Computed values

TlP2IO8 (C2/m, No. 12) / r2SCAN / m_e* along b: 0.39 m₀ / electron effective mass m_e* at 9° to [10−1]: 5.7 m₀
Ti4PdAg (Cmmm, No. 65) / EAM (force field) (remark: doubtful: it relaxed to a cell whose proportions differ from the given one's by over 8%) / wavenumber of the lowest-lying optical phonon at the Brillouin zone centre (negative if imaginary): 119.9 cm^-1
Ca4GeN4 (P21/c, No. 14), C_{N}, 4e site (0.4, 0.52, 0.61) / r2SCAN with HSE06 band edges (remark: further charges may be stable) / ZPL (h⁺ capture at q = -1): 1.64 eV / d_FC (hole capture, initial charge state -1): 0.48 eV / luminescence band maximum for radiative capture of a hole by the defect with charge -1: 1.16 eV / emission FWHM at 300 K for hole capture in charge state -1: 0.44 eV
Hf3Ga5 (Cmcm) / r2SCAN / σ_abs/V for a small spherical nanoparticle in water at λ = 400–700 nm: 11 μm²/μm³ / σ_abs/V for a small spherical nanoparticle in water at λ = 700–1350 nm: 4.7 μm²/μm³
Ba2Pt6ZnGe (C2/m, No. 12) / r2SCAN / PDOS(E_F) of barium 5d orbitals per eV per atom of Ba: 0.10 / PDOS(E_F) of platinum 5d orbitals per eV per atom of Pt: 0.19 / PDOS(E_F) of zinc 3d orbitals per eV per atom of Zn: 0.010 / PDOS(E_F) of germanium 4s orbitals per eV per atom of Ge: 0.010 / PDOS(E_F) of germanium 4p orbitals per eV per atom of Ge: 0.20
Hf2Mn (I4/mmm, No. 139) / PET-OMat-S (machine-learned potential) / formation energy: -0.1 eV atom⁻¹
ThFe3Ni2 (P6/mmm, No. 191) / r2SCAN / largest local moment: 2.74 μB / saturation magnetic polarisation J_s: 1.06 T / Fermi-level spin polarization magnitude: 66 % / energy by which FM order is favored over the best competing order: 8 meV per magnetic atom
KB5O6(OH)4·2H2O (Aea2, No. 41) / r2SCAN+rVV10 / bulk-to-shear modulus ratio: 2.92 / longitudinal acoustic velocity: 4.76 km s⁻¹ / S-wave velocity V_S: 2.31 km s⁻¹ / v_m: 2.59 km s⁻¹ / Debye temp.: 355 K / amorphous limit of the lattice thermal conductivity: 1.1 W/(m K)
LaZn2Sn2 (I4/mmm, No. 139) / r2SCAN / PDOS(E_F) of lanthanum 5d orbitals per eV per atom of La: 0.80 / PDOS(E_F) of lanthanum 4f orbitals per eV per atom of La: 0.18 / PDOS(E_F) of zinc 3d orbitals per eV per atom of Zn: 0.012 / PDOS(E_F) of tin 5s orbitals per eV per atom of Sn: 0.070 / PDOS(E_F) of tin 5p orbitals per eV per atom of Sn: 0.39
TlCuThSe3 (Cmcm, No. 63), N_{Se}, at (0, 0.37, 0.57), Wyckoff 8f, defect E_form minimized over allowed chemical potentials / r2SCAN+rVV10 with HSE06 band edges (remark: further charges may be stable) / energy of defect formation with the Fermi level at the gap centre: 1.34 eV
KNbO3/BiGaO3 heterostructure, pseudomorphic on PbTiO3(001) / a dielectric-dependent hybrid+SOC (remark: this method failed a lab check: barrier for electrons) / band offset CBM(second layer) − CBM(first layer): 0.850 eV
orthorhombic PtSi(101) grown on cubic PtIn2(110) / r2SCAN+rVV10 / ideal work of separation: 2.31 J/m^2 / minimum interfacial distance: 2.46 Å / interfacial contact potential: 0.56 eV
Tl3VO4 (Imm2, No. 44) / r2SCAN / ⟨q_Bader⟩(Tl): 0.75 e / ⟨q_Bader⟩(V): 2.22 e / ⟨q_Bader⟩(O): -1.12 e
Y4FeSb (C2/c, No. 15) / r2SCAN / electron occupation of the 4d subshell per yttrium atom: 2.1 / occupied Y 4d band center relative to the Fermi level: -1.56 eV / electron occupation of the 3d subshell per iron atom: 6.7 / occupied Fe 3d band center relative to the Fermi level: -2.46 eV / electron occupation of the 5s subshell per antimony atom: 1.5 / occupied Sb 5s band center relative to the Fermi level: -9.84 eV
HfTiO4 (P1, No. 1), temp. 300 K / r2SCAN / third-order force as a percentage of the second-order force for classical thermal displacements: 14 / four-phonon scattering as a percentage of all scattering of heat-carrying phonons: 4 / percentage of κ_lat carried by phonon coherences: 17
Ag2SbAsO6 (Imma, No. 74) / HSE06 / theoretical lowest direct bandgap: 1.60 eV
RhSbSe (Pmn21, No. 31) / r2SCAN / real permittivity ε′ at 633 nm: 20 / imaginary relative permittivity (2nk) at 633 nm: 19
Sc2Rh4GaAl (P4/mmm, No. 123) / r2SCAN / unscreened free-carrier plasma energy ħω_p: 2.91 eV / lowest plasmon energy: 15.29 eV / localised surface plasmon Q factor (−ε_1/ε_2) for 633 nm light: 0.21 / α_s (opaque sample): 46 % / fraction of daylight transmitted by a 10-nm-thick film: 37 % / spectral width of the hyperbolic regime: 0.00 eV
RbBa3O2 (Cmcm, No. 63) / r2SCAN / smallest eigenvalue of the plasma frequency tensor: 1.09 eV / intermediate principal plasma energy normalized to the largest: 0.88 / integrated solar absorptance A_sol of an optically flat surface: 52 % / T_vis (daylight, 10 nm thick film): 92 % / localised surface plasmon Q factor (−ε_1/ε_2) for 633 nm light: 1.03 / optical reflectivity at a wavelength of 633 nm: 44 %
Ti3V2Ge3(10-12) surface (P63/mcm, No. 193) / r2SCAN / surface energy per unit area: 2.0 J/m^2
Rh4Cu3 (I4/mmm) / r2SCAN / elastic constant C11: 342 GPa / elastic constant C12: 137 GPa / elastic constant C13: 182 GPa / elastic constant C33: 251 GPa / elastic constant C44: 130 GPa / elastic constant C66: 97.3 GPa
Sc2Te3 (P-31c, No. 163) / r2SCAN+rVV10 / Te-site V_zz: -5.33 ×10²¹ V/m² / Te quadrupolar asymmetry parameter η_Q: 0.80
BiMnIn2S6 (P-1, No. 2) / r2SCAN / average electron effective mass: 1.40 m₀
β-Al0.5In0.25Ga1.25O3/β-Al1.25Ga0.75O3 heterostructure, pseudomorphic on β-Ga2O3(010) / a dielectric-dependent hybrid+SOC (remark: this method failed a lab check: barrier for holes) / band offset VBM(first layer) − VBM(second layer): 0.152 eV